We ran DFT (r2SCAN) on CoGe2 [Cmce] and found that its colour CIELAB (L*) is 73, its colour CIELAB (a*) is -3, its colour CIELAB (b*) is -3 and its colour CIELAB (C*) is 4.

When Sc2FeAl4Si2 (scandium iron aluminum silicide) [I4/mmm] is calculated with DFT (r2SCAN), the nearest neighbours (Fe–Al) is 2.39 Å, the nearest neighbours (Al–Si) is 2.71 Å and the nearest neighbours (Sc–Si) is 2.75 Å.